Ac4GeTe3 (Cmmm) by r²SCAN => shear elastic modulus 28 GPa, Young's modulus E 71 GPa
Hf5NiSb3 (hafnium nickel antimonide) (#193) by r²SCAN => absolute value of eQV_zz/h at the antimony nucleus 53.4 MHz, highest-frequency Sb NQR line 14.5 MHz
BaAl2Te4 (barium aluminum telluride) (#125), tellurium interstitial by r²SCAN+rVV10 with HSE06 band edges => number of unpaired electrons in the +2 charge state 0.00, number of unpaired electrons in the +1 charge state 1, number of unpaired electrons in the 0 charge state 2, number of unpaired electrons in the -1 charge state 1
CaNi3CoO8 (calcium nickel cobalt oxide) (#166) by r²SCAN+U => ρ 4.49 g/cc
Cu6Sn5(110) contact on LaAsTe(100) by r²SCAN+rVV10 with HSE06 band edges (remark: this method failed a lab check: a barrier's change between two metals on one substrate) => electron Schottky barrier 0.20 eV
intermetallic La15Y4Sc (#123) by r²SCAN => enthalpy of formation 0.01 eV atom⁻¹
Ca5NiPd2N2 (calcium nickel palladium nitride) (#123), double counting: fixed, bands: pbesol, kelvin: 600 by PBEsol+DMFT at 600 K with a fixed double counting => proportion of states on the magnetic ions at the poorer edge of the DMFT band gap, defined as 0 if the gap is absent or set by a broad band 0.00 %
GdAs (gadolinium arsenide) (#225) by r²SCAN0 => spin moment at the Gd site 7.07 μ_B
amorphous SiO2/largely crystalline HfO2 with an oxide layer of 50% Rb and 50% Tb by r²SCAN (remark: a learned potential made the glass) => change in threshold voltage -1.155 V, added stack thickness Δt 2.743 Å, E_form per cation w.r.t. crystalline oxide -1.024 eV
double perovskite Cs2AgInBr6 by r²SCAN+rVV10 => ⟨q_Bader⟩(Cs) 0.86 e, ⟨q_Bader⟩(Ag) 0.58 e, ⟨q_Bader⟩(In) 1.50 e, ⟨q_Bader⟩(Br) -0.63 e
MgZn2SeTe2 (P3m1), +3.6% uniaxial strain along [0001] by HSE => calculated energy band gap 1.39 eV
Ba3Y2O6 (barium yttrium oxide) (#139), hole transport by HSE06 with spin–orbit coupling => maximum power factor per unit relaxation time (PF/τ) for Seebeck magnitudes ≥ 100 μV/K at 300 K 5.5 ×10¹⁰ W/(m K² s)